First-principles data

| compound | space group | functional | result |
|---|---|---|---|
| Y4Cu3WO12 | P21212 | r²SCAN+U | unit cell volume (Z = 2) 515.6 Å³ |
| cubic CaHF (calcium fluoride hydride) | No. 216 | PET-MAD-S 1.6 (machine-learned potential) | unit cell volume (Z = 4) 159.3 Å³ |
| hexagonal Ti6PdSb2 | No. 189 | DFT-r2SCAN | unit cell volume 162.2 Å³; number of formula units Z 1; volume per atom 18.02 Å³ |
| tetragonal LuBiAl2O6 | No. 123 | PBEsol+U | unit cell volume (10 atoms) 100.9 Å³ |
| tetragonal Au2PdIn | No. 139 | DFT-PBEsol | unit cell volume 136.7 Å³; number of formula units Z 2 |
| rhombohedral GeSc2Se2Te2 | No. 166 | DFT (LDA) | unit cell volume (hexagonal axes) 567.4 Å³; number of formula units Z 3 |
| monoclinic Mn2Au4Ag3 | No. 12 | DFT-PBEsol | unit cell volume 291.8 Å³; number of atoms in the cell 18 |
| FeCoPtNi | Pmmm | EAM (force field) | unit cell volume (4 atoms) 46.91 Å³ |
| trigonal Li2HfF6 (lithium hexafluorohafnate) | No. 162 | SCAN+rVV10 | unit cell volume (Z = 1) 94.12 Å³ |
| orthorhombic Na3Pb2La3Se8 | No. 21 | DFT-r2SCAN | unit cell volume (Z = 2) 918.1 Å³ |
| HfTaV2Ge2 | P4mm | DFT (LDA) | unit cell volume 90.86 Å³; number of formula units Z 1 |
| Cu2AlGaO4 | P-3m1 | SevenNet-l3i5 (machine-learned potential) | unit cell volume 86.17 Å³; number of formula units Z 1; volume per atom 10.77 Å³ |
| orthorhombic LaF3 (lanthanum(III) fluoride) | No. 62 | DFT-PBE | unit cell volume (16 atoms) 235.3 Å³; volume per atom 14.71 Å³ |
| cubic Co2VGa | No. 225 | DFT-r2SCAN | unit cell volume 187.0 Å³; number of formula units Z 4 |
| orthorhombic Zr2Cu3AgSi4 | No. 21 | PET-OMAD-S (machine-learned potential) | unit cell volume (Z = 2) 293.6 Å³ |
| triclinic C10H10Cl2HgN6O2 | No. 2 | rVV10 | unit cell volume (31 atoms) 338.3 Å³ |